{"formula": "V2WMo5", "sg": "I4/mmm", "xc": "r²SCAN", "Vzz(V) [×10²¹ V/m²]": 0.09, "EFG asymmetry parameter η at the V site": 0.27, "V quadrupolar coupling constant CQ (absolute value) [MHz]": 0.110, "highest nuclear quadrupole resonance frequency of vanadium [MHz]": 0.023, "Vzz(W) [×10²¹ V/m²]": 1.25, "EFG asymmetry parameter η at the W site": 0.00}
{"formula": "monoclinic C₉H₈O", "sg": "P2₁/c, monoclinic", "xc": "r²SCAN+rVV10", "Vzz(O) [×10²¹ V/m²]": -17.9, "EFG asymmetry parameter η at the O site": 0.29, "O quadrupolar coupling constant CQ (absolute value) [MHz]": 11.1, "highest nuclear quadrupole resonance frequency of oxygen [MHz]": 3.26}
{"formula": "cubic Ni₆GaGe", "sg": "Fm3̄m, cubic", "xc": "r²SCAN", "Vzz(Ni) [×10²¹ V/m²]": -3.15, "EFG asymmetry parameter η at the Ni site": 0.59, "Ni quadrupolar coupling constant CQ (absolute value) [MHz]": 12.3, "highest nuclear quadrupole resonance frequency of nickel [MHz]": 6.51, "Vzz(Ga) [×10²¹ V/m²]": 0.00, "Vzz(Ge) [×10²¹ V/m²]": 0.00}
{"formula": "tetragonal Nb₂NiIr", "sg": "P4/mmm, tetragonal", "xc": "r²SCAN", "Vzz(Nb) [×10²¹ V/m²]": 2.90, "Nb quadrupolar coupling constant CQ (absolute value) [MHz]": 22.4, "highest nuclear quadrupole resonance frequency of niobium [MHz]": 3.73, "Vzz(Ni) [×10²¹ V/m²]": -3.02, "EFG asymmetry parameter η at the Ni site": 0.00}
{"formula": "RaLa2CoS5", "sg": "I4/mcm", "xc": "r²SCAN", "Vzz(Co) [×10²¹ V/m²]": -4.66, "EFG asymmetry parameter η at the Co site": 0.00, "Co quadrupolar coupling constant CQ (absolute value) [MHz]": 47.3, "highest nuclear quadrupole resonance frequency of cobalt [MHz]": 10.1}
{"formula": "monoclinic Rb₂Cd₂Se₂S", "sg": "C2/m, monoclinic", "xc": "r²SCAN+rVV10", "Vzz(Se) [×10²¹ V/m²]": -8.83, "EFG asymmetry parameter η at the Se site": 0.76, "Vzz(S) [×10²¹ V/m²]": 13.6, "EFG asymmetry parameter η at the S site": 0.14, "S quadrupolar coupling constant CQ (absolute value) [MHz]": 22.9, "highest nuclear quadrupole resonance frequency of sulfur [MHz]": 11.5}